First-principles data

Q: What does r2SCAN+rVV10 with HSE06 band edges give for a chromium-for-magnesium substitution in ordered Mg0.5Cd0.5Te in R3m?
A: The N_unpaired (q = +1) is 3, the N_unpaired (q = 0) is 4 and the N_unpaired (q = -1) is 5.

Q: What does r2SCAN give for TiMoRe in Cmcm?
A: The EFG tensor eigenvalue Vzz for Ti is -1.38 ×10²¹ V/m², the asymmetry parameter of the electric field gradient at Ti is 0.55, the magnitude of CQ(Ti) is 8.21 MHz, the maximum titanium nuclear quadrupole resonance (NQR) frequency is 1.70 MHz, the EFG tensor eigenvalue Vzz for Mo is -0.83 ×10²¹ V/m² and the asymmetry parameter of the electric field gradient at Mo is 0.37.